Calculated properties

LaFeGeH (space group #129); DFT (r2SCAN); volume of the conventional unit cell (Z = 2): 136.8 Å³; volume per atom: 17.10 Å³
BaYPd2 (space group #59); DFT (r2SCAN); volume of the conventional unit cell: 216.0 Å³; number of atoms in the cell: 8
SrPb3 (space group #221); DFT-PBEsol; volume of the conventional unit cell: 120.6 Å³; number of formula units Z: 1; volume per atom: 30.14 Å³
CrBe2C2 (space group P63/mmc); DFT (r2SCAN); volume of the conventional unit cell: 73.80 Å³; number of atoms in the cell: 10
CdTiO3 (space group #26); DFT (r2SCAN); volume of the conventional unit cell (Z = 4): 220.4 Å³
Cs2PtH2 (space group #139); DFT (r2SCAN); volume of the conventional unit cell: 263.8 Å³; number of atoms in the cell: 10
CoIrNi4Cu2 (space group #139); HISS (remark: doubtful: it relaxed to a cell whose proportions differ from the given one's by over 8%); volume of the conventional unit cell (16 atoms): 199.6 Å³
CsBH4 (space group #216); DFT (r2SCAN); volume of the conventional unit cell: 394.8 Å³; number of formula units Z: 4; volume per atom: 16.45 Å³